Simulation summary

Within PET-OMat-S (machine-learned potential), Co3 Pd2 (I4/mmm) is found to have a volume of the conventional unit cell of 127.4 Å³, a number of atoms in the cell of 10 and a volume per atom of 12.74 Å³.
Pb2ZrTiO6 (Amm2) was studied in PBEsol, where its volume of the conventional unit cell equals 268.8 Å³ and its number of atoms in the cell equals 20.
B2 Mn3 (P4/mbm) was studied in PBE, where its volume of the conventional unit cell (Z = 2) equals 87.60 Å³ and its volume per atom equals 8.760 Å³.
Within LDA, tetragonal CsAgCl2 is found to have a volume of the conventional unit cell of 226.0 Å³ and a number of formula units Z of 2.
Cd1 Lu5 O18 Sc5 Si1 (Pc) was studied in r2SCAN0, where its volume of the conventional unit cell (Z = 2) equals 746.4 Å³.
BiAsTe3 (R3m) was studied in r2SCAN+D3(BJ), where its volume of the conventional unit cell (hexagonal axes, Z = 3) equals 469.4 Å³.
Li2 O3 Si1 (Cmc2_1) was studied in RPBE, where its volume of the conventional unit cell equals 253.2 Å³ and its number of atoms in the cell equals 24.
Br3 Cs2 I3 Sn2 (Pmmm) was studied in MACE-MPA-0+D3(BJ) (machine-learned potential), where its volume of the conventional unit cell equals 432.7 Å³, its number of formula units Z equals 1 and its volume per atom equals 43.27 Å³.
Sr2HfH8 (C2/m) was studied in PBEsol, where its volume of the conventional unit cell equals 259.4 Å³ and its number of formula units Z equals 2.
Within HSE06, Ac2 H4 S1 (R-3m) is found to have a volume of the conventional unit cell (hexagonal axes) of 344.8 Å³ and a number of atoms in the cell of 21.
Si2 Ta1 Ti2 (P4/mbm) was studied in r2SCAN, where its volume of the conventional unit cell equals 152.0 Å³ and its number of atoms in the cell equals 10.
Within r2SCAN+rVV10, Ag1 C4 N4 Ni1 (Cmcm) is found to have a volume of the conventional unit cell of 632.8 Å³ and a number of formula units Z of 4.
K1 O6 Ta1 Ti2 (P4mm) was studied in MACE-MPA-0 (machine-learned potential) (remark: not the ground state), where its volume of the conventional unit cell equals 145.5 Å³ and its number of atoms in the cell equals 10.
Within PET-OMat-S (machine-learned potential), ZrTaInC (P-6m2) is found to have a volume of the conventional unit cell of 136.1 Å³ and a number of atoms in the cell of 8.
Cu1 O4 Y2 (I4/mmm) was studied in MACE-MPA-0 (machine-learned potential), where its volume of the conventional unit cell equals 178.4 Å³ and its number of atoms in the cell equals 14.
Within r2SCAN, Sc3 Si3 Ti2 (P6_3/mcm) is found to have a volume of the conventional unit cell of 283.7 Å³, a number of atoms in the cell of 16 and a volume per atom of 17.73 Å³.
Within HSE06, Zr3Ti3CoSeS (P-6) is found to have a volume of the conventional unit cell of 148.5 Å³ and a number of atoms in the cell of 9.
Ge1 P1 Zr3 (Cmcm) was studied in PBEsol, where its volume of the conventional unit cell equals 388.2 Å³ and its number of atoms in the cell equals 20.
B1 Mn1 Tc2 (Cmcm) was studied in r2SCAN, where its volume of the conventional unit cell equals 189.1 Å³ and its number of atoms in the cell equals 16.
ScInW2O8 (P-3m1) was studied in PBEsol, where its volume of the conventional unit cell (Z = 1) equals 213.7 Å³.
Y6Al2SiS14 (P3) was studied in r2SCAN, where its volume of the conventional unit cell (23 atoms) equals 482.5 Å³.
Pd2Ag5 (C2/m) was studied in r2SCAN, where its volume of the conventional unit cell equals 230.9 Å³ and its number of formula units Z equals 2.
Co2 Sn1 Tb6 (Immm) was studied in PBE, where its volume of the conventional unit cell (36 atoms) equals 915.8 Å³.
Within r2SCAN, Ag2 Ge1 S4 Zn1 (P-42m) is found to have a volume of the conventional unit cell of 171.4 Å³ and a number of atoms in the cell of 8.